{"formula": "LiNd4AgO8", "sg": "Cmmm", "xc": "r2SCAN meta-GGA", "mean atoms-in-molecules (AIM) charge on Li [e]": 0.90, "mean atoms-in-molecules (AIM) charge on Ag [e]": 1.02, "mean atoms-in-molecules (AIM) charge on Nd [e]": 2.18, "mean atoms-in-molecules (AIM) charge on O [e]": -1.33}
{"formula": "Rb2Na2P2Se6", "sg": "C2/m", "xc": "r²SCAN+rVV10", "effective mass of holes in the b direction [mₑ]": 0.93, "m*h,a [mₑ]": 1.8, "hole effective mass perpendicular to the ab plane [mₑ]": 16}
{"formula": "MnSb4Se7", "sg": "C2/m", "case": "neutral interstitial O, relative to the pure elements, supercell of 36 atoms", "xc": "BEEF-vdW", "remark": "not the ground state; doubtful: it includes the strain energy of another functional's geometry", "formation energy [eV]": -1.08}
{"formula": "amorphous Zr55Al27Ni18", "xc": "r2SCAN meta-GGA", "remark": "a learned potential made the glass", "material density [g/cm3]": 5.99}
{"formula": "C34H22N2S6", "sg": "P-1", "xc": "HSE06 hybrid DFT", "calculated energy gap [eV]": 0.92}
{"formula": "film of SrRuO3 (100) (Pnma) on GdScO3 (100) (Pnma)", "xc": "r²SCAN+rVV10", "shortest nearest-neighbour distance across the interface [angstrom]": 1.96, "interface dipole barrier [eV]": 0.450}
{"formula": "Mn5Co3", "sg": "Cmmm", "xc": "r2SCAN meta-GGA", "G-modulus [GPa]": 99.4, "tensile modulus [GPa]": 243, "Poisson ratio": 0.22, "D_calc [g/cm3]": 7.66, "modulus of hydrostatic compression [GPa]": 145, "universal anisotropy": 0.62}
{"formula": "SrSbF5(100)", "sg": "Pbcm", "case": "2 F termination above Sb", "xc": "r2SCAN meta-GGA", "specific surface energy [J/m^2]": 0.31}
{"formula": "silver copper sulfide", "sg": "Pnma", "case": "vacant Ag site", "xc": "HSE06 hybrid DFT", "(1-/0) level relative to the valence band maximum [eV]": 0.03, "(1-/0) level's depth below the conduction band minimum [eV]": 1.19}
{"formula": "alpha-calcium hydride", "observed": "density = 1.9 g/cm³ (distorted PbCl2 type)", "xc": "r2SCAN meta-GGA", "G-modulus [GPa]": 35.4, "tensile modulus [GPa]": 85.6, "Poisson ratio": 0.21, "D_calc [g/cm3]": 1.98, "modulus of hydrostatic compression [GPa]": 48.7, "universal anisotropy": 0.06}
{"formula": "CaSn3Br8", "sg": "R-3m", "xc": "r²SCAN+rVV10", "valence-band separation Ev1 − Ev2 [eV]": 0.05}
{"formula": "TiAl3-type Pd3In", "sg": "I4/mmm", "case": "(101) surface, ending in half a plane of Pd over Pd and In", "xc": "r2SCAN meta-GGA", "specific surface energy [J/m^2]": 1.59}
{"formula": "TlIBr2", "sg": "R-3m", "xc": "r²SCAN+rVV10", "average Bader volume per Tl atom [Å^3]": 33.1, "average Bader volume per I atom [Å^3]": 51.0, "average Bader volume per Br atom [Å^3]": 39.7}
{"formula": "BiMg2ScO6", "sg": "R3", "xc": "r²SCAN shifted to the HSE06 gap", "refractive index extrapolated to infinite wavelength": 2.03, "ε∞": 4.13, "RI at 589 nm": 2.10, "birefringence Δn at long wavelengths": 0.049, "double refraction for 589 nm light": 0.052, "Abbe's number": 18}
{"formula": "RuAgZn2", "sg": "P4/mmm", "case": "on the lattice of RuCuZn2", "xc": "r2SCAN meta-GGA", "remark": "without LO-TO splitting", "maximum zone-center phonon frequency (no LO-TO splitting) [cm^-1]": 287}
{"formula": "BaPd2Sn2", "sg": "P21/m", "xc": "r2SCAN meta-GGA", "spectral width of the hyperbolic regime [eV]": 0.00, "average interband contribution to Im(ε) in the 800–2500 nm range": 38}
{"formula": "Mn2CoZn", "sg": "P4/mmm", "xc": "r2SCAN meta-GGA", "D_calc [g/cm3]": 7.48, "decomposition energy ΔEd (compound minus competing phases) [meV/atom]": 37, "cohesion energy [eV/atom]": 3.31, "electronic density of states at the Fermi level N(EF) [per eV per atom]": 0.47}
{"formula": "Rb3Pb2Br2Cl5", "sg": "I4/mmm", "xc": "r²SCAN+rVV10", "occupied Br 4p band centre relative to the VBM [eV]": -1.80, "Cl 3p electron count per atom (filled states)": 5.6, "occupied Cl 3p band centre relative to the VBM [eV]": -2.94}
{"formula": "HfNb on amorphous Al2O3", "xc": "r2SCAN meta-GGA", "remark": "a learned potential made the glass", "work function of the separated electrode [eV]": 3.55, "rigid work of separation [J/m^2]": 3.66}
{"formula": "Cs2WSCl5", "sg": "I4mm", "xc": "r²SCAN+U+rVV10", "unsigned on-site spin magnetic moment (W, w/ SOC) [Bohr magnetons]": 0.65}
{"formula": "BaNb4O11", "sg": "P6322", "xc": "r2SCAN meta-GGA", "effective hole mass parallel to the ab plane [mₑ]": 3.3, "c-axis hole effective mass [mₑ]": 14}
{"formula": "hexagonal gallium nitride", "case": "F substituting for N neighboring C substituting for Ga", "xc": "r2SCAN meta-GGA", "lowest total energy found for defects 3.23 Å apart minus that of the nearest pair in the +3 charge state [eV]": 1.98, "lowest total energy found for defects 3.73 Å apart minus that of the nearest pair in the +3 charge state [eV]": 1.77, "lowest total energy found for defects 3.74 Å apart minus that of the nearest pair in the +3 charge state [eV]": 1.75, "lowest total energy found for defects 4.54 Å apart minus that of the nearest pair in the +3 charge state [eV]": 1.61}
{"formula": "beta-antimony trioxide", "case": "interstitial Cu, optimal growth conditions for forming the defect", "xc": "r²SCAN with HSE06 band edges", "defect formation enthalpy with the Fermi energy at midgap [eV]": 1.31}
{"formula": "Ag2CdO4", "sg": "I41/a", "case": "interstitial Ag, in equilibrium with the phases into which the crystal would decompose", "xc": "r²SCAN with HSE06 band edges", "remark": "further charges may be stable", "defect formation enthalpy with the Fermi energy at midgap [eV]": 2.12}